DFT results

Hf3TaV3C3Cl8 (space group P3m1); r2SCAN; shear modulus 20 GPa; Young's modulus 49 GPa
orthorhombic BaCu2Ge3O9·H2O (space group Cmcm, #63); r2SCAN; shear modulus 48.1 GPa; Young's modulus 124 GPa; Poisson ratio 0.29; density 5.10 g/cm³; hydrostatic bulk modulus 92.2 GPa; universal anisotropy index 0.40
MgZr3N (space group Pm-3m); r2SCAN; shear modulus 70 GPa; Young's modulus 179 GPa
tetragonal Ti2Ni2Sn (space group P4/mbm, #127); r2SCAN; shear modulus 72.3 GPa; Young's modulus 188 GPa; Poisson ratio 0.30; density 7.48 g/cm³; hydrostatic bulk modulus 157 GPa; universal anisotropy index 0.13
orthorhombic Hf4AgIn (space group Cmmm, #65); r2SCAN; shear modulus 42.0 GPa; Young's modulus 111 GPa; Poisson ratio 0.32; density 12.2 g/cm³; hydrostatic bulk modulus 105 GPa; universal anisotropy index 3.2
rhombohedral Mg2CoCr3S8 (space group R-3m, #166); r2SCAN; shear modulus 37 GPa; Young's modulus 98 GPa
tetragonal ScGaTeO6 (space group P4_2nm, #102); r²SCAN+rVV10; shear modulus 101 GPa; Young's modulus 260 GPa
Ca3Al2As2Se2 (space group R-3m); r²SCAN+rVV10; shear modulus 41 GPa; Young's modulus 100 GPa
monoclinic K3YF6; r2SCAN; shear modulus 14.0 GPa; Young's modulus 37.1 GPa; Poisson ratio 0.32; density 2.88 g/cm³; hydrostatic bulk modulus 34.0 GPa; universal anisotropy index 0.48
monoclinic Cs2Sn3Sb2S10 (space group P2_1/c, #14); r²SCAN+rVV10; shear modulus 11.4 GPa; Young's modulus 28.0 GPa; Poisson ratio 0.23; density 4.01 g/cm³; hydrostatic bulk modulus 16.2 GPa; universal anisotropy index 0.73 [experiment: Cs2Sn3Sb2S10 (monoclinic): density = 4.03 g/cm³ (X-ray)]
K2Hg3Sn2S8 (space group Aea2); r²SCAN+rVV10; shear modulus 10.8 GPa; Young's modulus 27.8 GPa; Poisson ratio 0.28; density 4.80 g/cm³; hydrostatic bulk modulus 20.7 GPa; universal anisotropy index 0.27 [experiment: density = 4.816 g/cm³ (α, orthorhombic, X-ray density)]
tetragonal MoCr4 (space group I4/m, #87); r2SCAN; shear modulus 113 GPa; Young's modulus 260 GPa
tetragonal Cr2GeO6 (space group P4_2/mnm, #136); r²SCAN+U; shear modulus 124 GPa; Young's modulus 320 GPa
NaPrSe2 (space group R-3m); r²SCAN+rVV10; shear modulus 25.8 GPa; Young's modulus 63.7 GPa; Poisson ratio 0.23; density 4.89 g/cm³; hydrostatic bulk modulus 38.8 GPa; universal anisotropy index 0.42
Y3PtIn3Sn2 (space group P-62m); r2SCAN; shear modulus 26.7 GPa; Young's modulus 71.3 GPa; Poisson ratio 0.34; density 7.90 g/cm³; hydrostatic bulk modulus 72.1 GPa; universal anisotropy index 2.1
Cs3CoCl7 (space group P21/c); r²SCAN+U+rVV10; shear modulus 8.7 GPa; Young's modulus 22.7 GPa; Poisson ratio 0.30; density 3.54 g/cm³; hydrostatic bulk modulus 19.2 GPa; universal anisotropy index 1.0
monoclinic AgNiF4 (space group P2_1/c, #14); r²SCAN+U; shear modulus 30.0 GPa; Young's modulus 81.5 GPa; Poisson ratio 0.36; density 5.35 g/cm³; hydrostatic bulk modulus 92.1 GPa; universal anisotropy index 2.9
monoclinic Li2Ti6O13 (space group C2/m, #12); r2SCAN; shear modulus 41.3 GPa; Young's modulus 113 GPa; Poisson ratio 0.37; density 3.25 g/cm³; hydrostatic bulk modulus 138 GPa; universal anisotropy index 5.4
tetragonal Rh8Al (space group I4/mmm, #139); r2SCAN; shear modulus 123 GPa; Young's modulus 320 GPa; Poisson ratio 0.29; density 11.4 g/cm³; hydrostatic bulk modulus 259 GPa; universal anisotropy index 0.43
tetragonal Sc2Co5SnB2 (space group P4/mbm, #127); r2SCAN; shear modulus 108 GPa; Young's modulus 269 GPa; Poisson ratio 0.25; density 7.40 g/cm³; hydrostatic bulk modulus 177 GPa; universal anisotropy index 0.07
salesite (Cu(IO3)(OH)); r²SCAN+rVV10; shear modulus 22.0 GPa; Young's modulus 54.8 GPa; Poisson ratio 0.24; density 5.13 g/cm³; hydrostatic bulk modulus 30.7 GPa; universal anisotropy index 2.0 [experiment: density = 4.9 g/cm³ (salesite, single crystal, calculated from X-ray cell)]
Ba3MgTa2O9 (space group P-3m1); r2SCAN; shear modulus 90.5 GPa; Young's modulus 225 GPa; Poisson ratio 0.24; density 7.61 g/cm³; hydrostatic bulk modulus 146 GPa; universal anisotropy index 0.15 [experiment: density = 7.637 g/cm³ (perovskite, theoretical density from lattice constants)]
tetragonal Ac2Ti3O9 (space group I4/mcm, #140); r2SCAN; shear modulus 72 GPa; Young's modulus 191 GPa
monoclinic CuCo3(PO4)4 (space group Pm, #6); r²SCAN+U; shear modulus 38.8 GPa; Young's modulus 91.5 GPa; Poisson ratio 0.18; density 3.78 g/cm³; hydrostatic bulk modulus 43.7 GPa; universal anisotropy index 4.0